Simulation summary

| crystal | symmetry | method | result |
|---|---|---|---|
| rhombohedral TaHfCN | R3m | DFT (r2SCAN) | bulk modulus K 298 GPa |
| orthorhombic CeN6H30B3 | P2_12_12 | r²SCAN+rVV10 | volume per atom 8 Å³/atom |